First-principles data

Crystal, Symmetry, Theory, Result
ordered Sb₂Se₁.₅Te₁.₅, #12, PET-OMAD-S+D3(BJ) (machine-learned potential), cell volume V (20 atoms) 544.5 Å³
LuNbO4, P2/c, MACE-MPA-0+D3(BJ) (machine-learned potential), volume of the conventional unit cell 141.7 Å³; number of formula units Z 2
wurtzite CuI, P63mc, GFN1-xTB (tight binding), volume of the conventional unit cell 118.9 Å³; number of atoms in the cell 4
Y₃Fe₄Al₇ intermetallic, #71, GGA-PBE, conventional cell volume (Z = 2) 478.2 Å³
Gd₂MoO₆ (gadolinium molybdenum oxide), #68, r2SCAN+rVV10, cell volume V 474.5 Å³; number of formula units Z 4
TiSi₃C₄, #160, GFN1-xTB (tight binding), cell volume (hexagonal axes) 270.8 Å³; number of formula units Z 3
rubidium cyanate, #8, r2SCAN+rVV10, unit cell volume 142.8 Å³; number of formula units Z 2
SrTi₃(BO₃)₄, #5, r2SCAN+U, volume of the unit cell (Z = 2) 420.4 Å³